elpasolite Cs2KCrF6 / GW (G0W0@r²SCAN) / computed Eg: 6.80 eV
Bi4MgO9 (bismuth magnesium oxide) in P2/c / hybrid DFT (HSE06) / computed Eg: 2.38 eV
Au3Sb in I4/mmm / hybrid DFT (HSE06) / computed Eg: 0.00 eV
LiCo(CO3)(PO4) in P2_1 / hybrid DFT (HSE06) / computed Eg: 2.63 eV
HgCd4Cl8 (mercury cadmium chloride) in C2/m / r²SCAN+rVV10 / computed Eg: 1.89 eV
Zn2GeSiN4 in P2_1 / DFT (r2SCAN) / computed Eg: 3.18 eV
Y6Ge3TeSe2 in C2/m / hybrid DFT (HSE06) / computed Eg: 0.00 eV
SrLaRu2Si2 (strontium lanthanum ruthenium silicide) in P4mm / r²SCAN+SOC / computed Eg: 0.00 eV
LaMo5O8 (lanthanum molybdenum oxide) in P2_1/c / hybrid DFT (HSE06) / computed Eg: 0.25 eV
alpha-MnF4 / hybrid DFT (HSE06) / computed Eg: 4.18 eV
RbNa2NbO4 (rubidium sodium niobium oxide) in P2_1/m / hybrid DFT (HSE06) / computed Eg: 5.34 eV
ZrTi3Sb2 in Pmc21 / DFT (r2SCAN) / computed Eg: 0.00 eV